DFT results

cesium rubidium vanadium sulfide (CsRbVS3) [C2/m] was studied in r²SCAN+rVV10, where its constant-volume specific heat (Cv, 298 K) equals 0.373 J g⁻¹ K⁻¹.
normal spinel Mg2SnO4 was studied in r2SCAN, where its constant-volume specific heat (Cv, 298 K) equals 0.558 J g⁻¹ K⁻¹.
yttrium molybdenum nitride (YMoN3) [Cmcm] was studied in r2SCAN, where its constant-volume specific heat (Cv, 298 K) equals 0.404 J g⁻¹ K⁻¹.
GeSi3O8 [P3221] was studied in r2SCAN, where its constant-volume specific heat (Cv, 298 K) equals 0.645 J g⁻¹ K⁻¹.
BaAuSeF [Cmme] was studied in r2SCAN, where its constant-volume specific heat (Cv, 298 K) equals 0.221 J g⁻¹ K⁻¹.
Within r2SCAN, Ca(SCN)2 [C2/c] is found to have a constant-volume specific heat (Cv, 298 K) of 0.824 J g⁻¹ K⁻¹.
Within r²SCAN+rVV10, SrCl2·6H2O [P321] is found to have a constant-volume specific heat (Cv, 298 K) of 1.11 J g⁻¹ K⁻¹.
magnesium zinc oxide (Mg15ZnO16) [P4/mmm] was studied in r2SCAN, where its constant-volume specific heat (Cv, 298 K) equals 0.862 J g⁻¹ K⁻¹.
barium magnesium hafnium oxide (BaMg2Hf2O7) [I4/mmm] was studied in r2SCAN, where its constant-volume specific heat (Cv, 298 K) equals 0.363 J g⁻¹ K⁻¹.
Within r2SCAN, CaO [P63/mmc] is found to have a constant-volume specific heat (Cv, 298 K) of 0.738 J g⁻¹ K⁻¹.
Li3LaBi2 [P-3m1] was studied in r2SCAN, where its constant-volume specific heat (Cv, 298 K) equals 0.239 J g⁻¹ K⁻¹.
Within r²SCAN+rVV10, Tl2GeS3 [P-1] is found to have a constant-volume specific heat (Cv, 298 K) of 0.241 J g⁻¹ K⁻¹.
Within r²SCAN+rVV10, strontium calcium magnesium arsenide (SrCaMgAs2) [Cmc21] is found to have a constant-volume specific heat (Cv, 298 K) of 0.389 J g⁻¹ K⁻¹.
Within r²SCAN+rVV10, gallium iridium sulfide (GaIrS3) [P21/m] is found to have a constant-volume specific heat (Cv, 298 K) of 0.305 J g⁻¹ K⁻¹.
SrCd2P2 [P-3m1] was studied in r2SCAN, where its constant-volume specific heat (Cv, 298 K) equals 0.314 J g⁻¹ K⁻¹.
Within r2SCAN, potassium strontium vanadium oxide (KSrVO4) [P212121] is found to have a constant-volume specific heat (Cv, 298 K) of 0.569 J g⁻¹ K⁻¹.
barium titanium oxide (BaTi6O13) [P-1] was studied in r2SCAN, where its constant-volume specific heat (Cv, 298 K) equals 0.589 J g⁻¹ K⁻¹.
Within r²SCAN+U, rubidium cobalt fluoride (Rb2CoF6) [Fm-3m] is found to have a constant-volume specific heat (Cv, 298 K) of 0.549 J g⁻¹ K⁻¹.
Within r2SCAN, Ca3Ta2O8 [Cmce] is found to have a constant-volume specific heat (Cv, 298 K) of 0.411 J g⁻¹ K⁻¹.
Within r2SCAN, TlCuAsO4 [C2/c] is found to have a constant-volume specific heat (Cv, 298 K) of 0.331 J g⁻¹ K⁻¹.
lanthanum sulfide (La2S3) [Pnma] was studied in r²SCAN+rVV10, where its constant-volume specific heat (Cv, 298 K) equals 0.312 J g⁻¹ K⁻¹.
C3H4N4 [P-1] was studied in r²SCAN+rVV10, where its constant-volume specific heat (Cv, 298 K) equals 1.06 J g⁻¹ K⁻¹.
sodium bismuth copper fluoride (NaBiCu2F8) [I422] was studied in r2SCAN, where its constant-volume specific heat (Cv, 298 K) equals 0.511 J g⁻¹ K⁻¹.
Within r2SCAN, Sr2NBr [R-3m] is found to have a constant-volume specific heat (Cv, 298 K) of 0.346 J g⁻¹ K⁻¹.
Within r2SCAN, Ag4(SO4)Te [P213] is found to have a constant-volume specific heat (Cv, 298 K) of 0.307 J g⁻¹ K⁻¹.
ZrVO4 [C2/m] was studied in r²SCAN+U, where its constant-volume specific heat (Cv, 298 K) equals 0.541 J g⁻¹ K⁻¹.
Sr6BiFe(BO3)6 [R-3] was studied in r²SCAN+U, where its constant-volume specific heat (Cv, 298 K) equals 0.480 J g⁻¹ K⁻¹.
Within r2SCAN, SrZr4(PO4)6 [R-3] is found to have a constant-volume specific heat (Cv, 298 K) of 0.561 J g⁻¹ K⁻¹.